First-principles data

## amorphous Si58N30H12 (2.165 g/cc)
r2SCAN+rVV10 results
remark: a learned potential made the glass
pressure in the simulation cell: -3.7 GPa